Calculated properties

DFT-HSE06 run on MoSBr (F-43m) finished: electronic permittivity = 6.99, refractive index = 2.64, birefringence = 0.000, reflectance below the gap = 0.203, electronic polarisability = 10.0 Å³ per formula unit